When hexagonal molybdenum(IV) telluride (-1% (0001) biaxial strain) is calculated with r2SCAN+rVV10, the strain normal to the (0001) plane is 0.525 %.
We ran r2SCAN+D3(BJ) on InGaSSe in P3m1 (-0.75% biaxial strain in the (0001) plane) and found that its strain normal to the (0001) plane is 0.592 %.
When ZnO (zinc monoxide) in P3m1 (+1.2% (0001) biaxial strain) is calculated with r²SCAN, the strain normal to the (0001) plane is -1.084 %.